First-principles data

Crystal	Symmetry	Case	Theory	GGA-PBEsol atomic volume [Å3/atom]	E_form at the PBEsol level [eV/atom]
Sn₂GeAs₂	R3̄m	compare: mixture	DFT (PBEsol)	23.03	-0.009